Calculated properties

PbTe [Pm-3m] was studied in LDA, where its conventional cell volume (Z = 1) equals 57.56 Å³.